Computed values

Q: What does r2SCAN shifted to the HSE06 gap give for orthorhombic lead titanium oxide (PbTiO3) in Imma?
A: The refractive index at 589 nm (along a) is 2.75, the refractive index at 589 nm (along b) is 2.76 and the refractive index at 589 nm (along c) is 2.76.
Measurements on PbTiO3 (P4mm) find a refractive index of 2.5637 (at 1152 nm, in the basal plane, 298 K) and a refractive index of 2.52 (along c, n_infinity, electronic long-wavelength limit).

Q: What does r2SCAN shifted to the HSE06 gap give for rhombohedral Na4Y3AsS8 in R-3m?
A: The refractive index at 589 nm (across c) is 2.79 and the refractive index at 589 nm (along c) is 2.48.

Q: What does r2SCAN shifted to the HSE06 gap give for trigonal rubidium indium rhodium oxide (Rb2InRhO4) in P-3m1?
A: The refractive index at 589 nm (across c) is 2.33 and the refractive index at 589 nm (along c) is 2.02.

Task: estimate the r2SCAN+rVV10 shifted to the HSE06 gap result for Li2PuBr6 in P-31m.
Answer: refractive index at 589 nm (across c) 2.13 and refractive index at 589 nm (along c) 2.01

Task: estimate the r2SCAN+U shifted to the HSE06 gap result for RbMgUBr6 in P-31c.
Answer: refractive index at 589 nm (across c) 1.80 and refractive index at 589 nm (along c) 1.76

Q: What does r2SCAN shifted to the HSE06 gap give for Rb4NpPu3O12 in Immm?
A: The refractive index at 589 nm (along a) is 2.47, the refractive index at 589 nm (along b) is 2.20 and the refractive index at 589 nm (along c) is 2.35.

Q: What does r2SCAN shifted to the HSE06 gap give for Cs2TcF6 in P-3m1?
A: The refractive index at 589 nm (across c) is 1.59 and the refractive index at 589 nm (along c) is 1.57.

Q: What does r2SCAN+rVV10 shifted to the HSE06 gap give for triclinic C10H11NO4S in P-1?
A: The refractive index at 589 nm (at 21° from c) is 1.59, the refractive index at 589 nm (at 44° from a) is 1.84 and the refractive index at 589 nm (at 38° from b) is 1.98.

Q: What does r2SCAN+rVV10 shifted to the HSE06 gap give for CsBa2SnS4Cl in I4/mcm?
A: The refractive index at 589 nm (across c) is 2.14 and the refractive index at 589 nm (along c) is 2.25.

Q: What does r2SCAN+rVV10 shifted to the HSE06 gap give for KCeBr5 in C2/c?
A: The refractive index at 589 nm (at 8° from c) is 2.09, the refractive index at 589 nm (along b) is 2.26 and the refractive index at 589 nm (nearly perpendicular to the bc plane) is 2.31.

Task: estimate the r2SCAN+rVV10 shifted to the HSE06 gap result for trigonal CaZn2(BO3)2 in P-3.
Answer: refractive index at 589 nm (across c) 1.75 and refractive index at 589 nm (along c) 1.68

Q: What does r2SCAN+rVV10 shifted to the HSE06 gap give for monoclinic TlPtH2Cl8 in C2/m?
A: The refractive index at 589 nm (at 15° from b) is 2.12, the refractive index at 589 nm (at 15° from a) is 2.16 and the refractive index at 589 nm (nearly perpendicular to the ab plane) is 2.62.

Task: estimate the r2SCAN shifted to the HSE06 gap result for K2SeF6 in P-3m1.
Answer: refractive index at 589 nm (across c) 1.67 and refractive index at 589 nm (along c) 1.64

Task: estimate the r2SCAN shifted to the HSE06 gap result for Mg5P8 in C2/m.
Answer: refractive index at 589 nm (nearly perpendicular to the ab plane) 3.56, refractive index at 589 nm (along b) 3.83 and refractive index at 589 nm (at 5° from a) 3.86

Q: What does r2SCAN shifted to the HSE06 gap give for trigonal sodium lithium ruthenium chloride (NaLiRuCl6) in P-31c?
A: The refractive index at 589 nm (across c) is 1.91 and the refractive index at 589 nm (along c) is 1.89.

Task: estimate the r2SCAN+rVV10 shifted to the HSE06 gap result for monoclinic potassium cadmium tin telluride (K2Cd2SnTe4) in C2/m.
Answer: refractive index at 589 nm (nearly perpendicular to the ab plane) 3.26, refractive index at 589 nm (along b) 3.37 and refractive index at 589 nm (at 10° from a) 3.41

Task: estimate the r2SCAN shifted to the HSE06 gap+SOC result for trigonal CsBiGeI6 in P312.
Answer: refractive index at 589 nm (across c) 2.84 and refractive index at 589 nm (along c) 2.54

Q: What does r2SCAN shifted to the HSE06 gap give for orthorhombic CoSbS in Pca21?
A: The refractive index at 589 nm (along a) is 5.46, the refractive index at 589 nm (along b) is 5.83 and the refractive index at 589 nm (along c) is 5.31.

Task: estimate the r2SCAN shifted to the HSE06 gap result for monoclinic copper zirconium tin sulfide (Cu2ZrSn2S5) in C2/m.
Answer: refractive index at 589 nm (at 15° from c) 3.99, refractive index at 589 nm (along b) 4.65 and refractive index at 589 nm (at 44° from a) 5.25

Q: What does r2SCAN+U+rVV10 shifted to the HSE06 gap give for K2TlTiBr6 in P-1?
A: The refractive index at 589 nm (at 19° from c) is 1.93, the refractive index at 589 nm (at 41° from a) is 1.96 and the refractive index at 589 nm (at 46° from b) is 1.97.

Task: estimate the r2SCAN+rVV10 shifted to the HSE06 gap result for triclinic C7H10NO5P in P-1.
Answer: refractive index at 589 nm (at 46° from c) 1.54, refractive index at 589 nm (at 38° from b) 1.85 and refractive index at 589 nm (at 49° from c) 1.90

Q: What does r2SCAN+rVV10 shifted to the HSE06 gap give for hexagonal W2MoTe2Se4 in P-6m2?
A: The refractive index at 589 nm (across c) is 4.28 and the refractive index at 589 nm (along c) is 3.45.

Task: estimate the r2SCAN+U shifted to the HSE06 gap result for NiFeSnO4 in Imma.
Answer: refractive index at 589 nm (along a) 2.04, refractive index at 589 nm (along b) 2.09 and refractive index at 589 nm (along c) 2.10

Q: What does r2SCAN shifted to the HSE06 gap give for monoclinic NaBiB2O5 in C2?
A: The refractive index at 589 nm (along b) is 1.76, the refractive index at 589 nm (at 40° from c) is 1.78 and the refractive index at 589 nm (at 38° from a) is 1.87.